monoclinic Ga₂O₃, Cr dopant on a Ga site (Cr_Ga), 4i Wyckoff site with reduced coordinates (0.34, 0, 0.19)
functional: r2SCAN with HSE06 band edges
unpaired electrons (charge +2): 1
unpaired electrons (charge +1): 2
unpaired electrons (charge 0): 3

tetragonal ZrTiN₂ (I4₁/amd)
functional: r²SCAN
remark: metallic, and in good metals electrons carry most of the heat
bulk over shear modulus: 1.62
longitudinal sound speed: 8.81 km/s
transverse sound speed: 5.13 km/s
mean sound speed: 5.69 km/s
Debye temperature: 765 K
minimum lattice thermal conductivity: 2.2 W/(m K)

pyrochlore Hg₂Mn₂SF₆
functional: r2SCAN+U
remark: has imaginary modes; may be too low, without LO-TO splitting
highest phonon frequency: 448 cm-1

trigonal Ti₄Nb₃Pt₂ (P3̄m1)
functional: r²SCAN
nearest neighbours (Nb–Nb): 2.72 Å
nearest neighbours (Ti–Nb): 2.72 Å
nearest neighbours (Ti–Pt): 2.72 Å

trigonal KCaInCl₆ (P3̄1c)
functional: r2SCAN+rVV10
electrons per atom (filled shells, K 3p): 6.0
band centre from the valence band top (filled shells, K 3p): -10.74 eV
electrons per atom (filled shells, In 5s): 0.8
band centre from the valence band top (filled shells, In 5s): -5.58 eV
electrons per atom (filled shells, In 5p): 1.4
electrons per atom (filled shells, Cl 3p): 5.6

monoclinic BiVO₄ (C2)
functional: r²SCAN
gap slope with pressure: -25.9 meV/GPa
computed gap slope with log volume: 0.56 eV
computed least direct gap slope with log volume: 0.42 eV
hydrostatic bulk modulus: 21.5 GPa
experiment: BiVO4 (C2/c): bulk modulus = 150 GPa

RuN2 (Pnnm)
functional: HSE
volume: 8.8 Å³/atom

monoclinic SbAsS₃ (P2₁/c)
functional: r2SCAN+rVV10
bulk modulus: 20 GPa

monoclinic Ba₂Cu₂S₃ (C2/m)
functional: r2SCAN + SOC
remark: The undoped crystal's own electrons and holes change the coefficient by 10 μV/K or more up to 10¹⁸ per cm³ at 600 K and up to 10¹⁹ at 900 K, and the second set's often at heavier doping and lower temperature too. Those values, of which some even have their sign reversed, hang on the gap, and on giving electrons and holes the same relaxation time. r2SCAN usually makes a gap too narrow. HSE06 gives these bands a gap of 1.49 eV
undoped conductivity over relaxation time (600 K): 0.010 ×10¹⁸ per Ω m s
undoped conductivity over relaxation time (900 K): 0.17 ×10¹⁸ per Ω m s

tetragonal Ti₄GeSb₂ (I4/mcm)
functional: r²SCAN
states at Fermi level with spin-orbit coupling: 0.77 per eV per atom

orthorhombic La₃B₂N₄(100) surface (Immm), t_film = 3.6 Å
functional: r2SCAN+SOC
work function: 2.60 eV

Mg2ZnAl9 (P4/mmm)
functional: r²SCAN
permittivity at 633 nm (ε1): -49
permittivity at 633 nm (ε2): 41

rhombohedral CaNi₃ (R3̄m)
functional: r2SCAN+rVV10
formation energy: -0.10 eV/atom

hexagonal KZn(CO₃)F (P6̄c2), mobile electrons
functional: HSE06 + SOC
Seebeck coefficient at 900 K (doping 1e+18 per cm³): -568 μV/K
Seebeck coefficient at 900 K (doping 1e+19 per cm³): -370 μV/K
Seebeck coefficient at 900 K (doping 1e+20 per cm³): -183 μV/K

tetragonal CdIn₂Se₄ (I4̄2m)
functional: r2SCAN+rVV10
energy above hull: 0.0 meV/atom
cohesive energy: 3.20 eV/atom
density: 5.48 g/cm³
experiment: CdIn2Se4 (tetragonal pseudocubic, P-42m): density = 5.54 g/cm³

tetragonal Mo₈B₃(102) surface (P4)
functional: r²SCAN
surface energy: 2.98 J/m2

tetragonal Ba₂OSe (P4/nmm)
functional: r2SCAN+rVV10
mean electron effective mass: 0.47 m_e

hexagonal GdInO₃ (P6₃cm)
functional: r²SCAN
effective density of valence states at 300 K: 2.8e+20 per cm³
distance to the next valence band of its spin: 0.00 eV
distance to the valence top of the other spin: 0.04 eV

hexagonal UGa₂ (P6/mmm)
functional: r²SCAN
density: 9.82 g/cm³
experiment: density = 10.3 g/cm³ (AlB2 type, 298 K, X-ray density, X-ray diffraction)

wurtzite AlN (P63mc), Mg on Al's site next to Sc on Al's site
functional: PBE0
binding energy (positive if they attract) (Mg_Al(0) + Sc_Al(0) → Mg_Al–Sc_Al(0)): 0.03 eV
binding energy (positive if they attract) (Mg_Al(-1) + Sc_Al(0) → Mg_Al–Sc_Al(-1)): 0.01 eV

tetragonal Ta₂Ag (I4/mmm)
functional: LAK
computed band gap: 0.00 eV

triclinic GaPSe₃S (P1)
functional: r2SCAN+rVV10
energy above hull: 0.0 meV/atom
cohesive energy: 3.35 eV/atom
density: 4.11 g/cm³

Sn3SiGe4 (Cm), +1.5% uniaxial strain along [001]
functional: HSE
density of states within about 0.2 eV of the Fermi level: 0.033 states/eV per atom
energy relative to the unstrained cell: 1.627 meV/atom
uniaxial stress, positive in tension: 1.287 GPa

La2PH3 (P-3m1)
functional: HSE
computed band gap: 1.51 eV